First-principles data

## monoclinic CuWS4 (space group P2/c)
DFT-PBEsol results
density of states within about 0.4 eV of the Fermi level: 0.517 states/eV per atom

## tetragonal CaGa4 (space group I4/mmm)
BLYP results
density of states within about 0.4 eV of the Fermi level: 0.243 states/eV per atom

## tetragonal RhCu (space group I41/amd)
DFT-r2SCAN results
density of states within about 0.4 eV of the Fermi level: 1.122 states/eV per atom

## Mg3Au2Zn (space group P4/mmm), neutral Mg vacancy (next to 4 Au, 6 Mg and 4 Zn), 24-atom cell
HSE12s results
density of states within about 0.4 eV of the Fermi level: 0.249 states/eV per atom

## monoclinic Ca2MgCoRh (space group C2/c)
DFT-r2SCAN results
density of states within about 0.4 eV of the Fermi level: 0.581 states/eV per atom
spin polarisation near the Fermi level: -25.78 %
largest spin moment on one atom: 1.671 μB

## rhombohedral ZrMnZnCu3 (space group R3m)
DFT-r2SCAN results
density of states within about 0.4 eV of the Fermi level: 0.507 states/eV per atom
spin polarisation near the Fermi level: -51.47 %
largest spin moment on one atom: 4.153 μB
orbital moment of the most magnetic element: 0.009 μB
energy of mixing from ZrMnZn4 and ZrMnCu4 in the F-43m structure: -37.75 meV/atom

## triclinic ordered InSbSe1.5Te1.5 (space group P1), sulfur at the tellurium position (site 3 of 3), 1 in 9
r2SCAN+D3(BJ) results
remark: doubtful: the cells may differ in a second way, such as a distortion that only some of them made, so their differences needn't come from the stated change
density of states within about 0.4 eV of the Fermi level: 0.125 states/eV per atom

## monoclinic FeCo4Ni8 (space group C2/m)
HSE12 results
density of states within about 0.4 eV of the Fermi level: 0.288 states/eV per atom
spin polarisation near the Fermi level: -33.07 %
largest spin moment on one atom: 3.390 μB

## tetragonal Zr4NO (space group I41md)
MS-B86bl results
density of states within about 0.4 eV of the Fermi level: 0.479 states/eV per atom

## HfTi2PtAu2Al3 (space group Amm2)
r2SCAN-L results
density of states within about 0.4 eV of the Fermi level: 0.525 states/eV per atom

## La2Rh3ZnP4 (space group P-4m2), neutral Rh vacancy (5-fold site), 30-atom cell
HSEsol results
density of states within about 0.4 eV of the Fermi level: 0.259 states/eV per atom

## IrGe4 (space group P3121)
optB86b-vdW results
density of states within about 0.4 eV of the Fermi level: 0.240 states/eV per atom

## trigonal VW2CN2 (space group P3m1)
DFT-PBEsol results
density of states within about 0.4 eV of the Fermi level: 0.325 states/eV per atom

## orthorhombic Nb2VIr (space group Ama2)
DFT-r2SCAN results
density of states within about 0.4 eV of the Fermi level: 0.766 states/eV per atom
highest zone-centre vibration of the computed cell: 321.2 cm⁻¹
energy of mixing from Nb3Ir and V3Ir in the Pm-3n structure: 50.33 meV/atom

## Pt6Co5Si (space group Cmmm)
EV93 results
density of states within about 0.4 eV of the Fermi level: 0.982 states/eV per atom
spin polarisation near the Fermi level: -66.47 %
largest spin moment on one atom: 2.037 μB

## Pd3Au3Ag3In4Sn2 (space group R3)
DFT-HSE06 results
density of states within about 0.4 eV of the Fermi level: 0.271 states/eV per atom

## tetragonal ordered BaIn2.5AlGa0.5 (space group P-4m2)
DFT (LDA) results
density of states within about 0.4 eV of the Fermi level: 0.319 states/eV per atom

## tetragonal Sc4Hf2TlIn (space group P4/mmm), 1 + 1 superlattice
DFT (LDA) results
density of states within about 0.4 eV of the Fermi level: 1.039 states/eV per atom

## Zr3NbAl2C2 (space group P3m1)
DFT-PBEsol results
density of states within about 0.4 eV of the Fermi level: 0.404 states/eV per atom

## monoclinic ordered Ba0.5Ca0.5N2 (space group C2)
DFT-r2SCAN results
density of states within about 0.4 eV of the Fermi level: 0.473 states/eV per atom

## rhombohedral MoSiC2 (space group R3m)
DFT-PBEsol results
density of states within about 0.4 eV of the Fermi level: 0.425 states/eV per atom

## Ca3In3Sn2 (space group Cmcm)
DFT-HSE06 results
density of states within about 0.4 eV of the Fermi level: 0.414 states/eV per atom

## tetragonal Pd5SnP (space group P4/mmm), antimony at the tin position, 1 in 4
LDA (VWN) results
density of states within about 0.4 eV of the Fermi level: 0.439 states/eV per atom

## triclinic NiV2S4 (space group P-1), cadmium at the vanadium position, 1 in 10
DFT-PBEsol results
density of states within about 0.4 eV of the Fermi level: 0.683 states/eV per atom

## tetragonal BaSr4Zn (space group P4/mmm), gallium at the zinc position, 1 in 4
DFT-PBEsol results
density of states within about 0.4 eV of the Fermi level: 1.207 states/eV per atom

## tetragonal ZrTi2AgN (space group P4/mmm), neutral antisite titanium on the silver sublattice, 30-atom cell
DFT-HSE06 results
density of states within about 0.4 eV of the Fermi level: 0.487 states/eV per atom

## tetragonal ScRh2NiB (space group P4/mmm), neutral rhodium vacancy, 30-atom cell
r2SCAN-L results
density of states within about 0.4 eV of the Fermi level: 0.261 states/eV per atom

## tetragonal V3B2 (space group P4/mbm), zinc at the vanadium position (12-fold site), 1 in 18
DFT-r2SCAN results
density of states within about 0.4 eV of the Fermi level: 0.389 states/eV per atom

## trigonal ordered Sr0.5Ca0.5Si2 (space group P-3m1), sodium at the calcium position, 1 in 4
r2SCAN-L results
density of states within about 0.4 eV of the Fermi level: 0.162 states/eV per atom

## triclinic ordered Cu2SnTe2.5S0.5 (space group P1)
DFT-PBEsol results
density of states within about 0.4 eV of the Fermi level: 0.267 states/eV per atom
energy of mixing from Cu2SnS3 and Cu2SnTe3 in the Cc structure: 12.55 meV/atom

## Hf3ZrN (space group Pm-3m)
r2SCAN+SOC results
density of states within about 0.4 eV of the Fermi level: 0.801 states/eV per atom

## MgCu2 (space group P63/mmc)
MS-PBEl results
density of states within about 0.4 eV of the Fermi level: 0.384 states/eV per atom